We ran PBE on Ba2PdMoO6 (Fm-3m) and found that its volume of the conventional unit cell is 570.4 Å³ and its number of formula units Z is 4.
We ran r2SCAN on SrGa2S4 (strontium thiogallate) (Cccm, orthorhombic) and found that its volume of the conventional unit cell (28 atoms) is 668.4 Å³.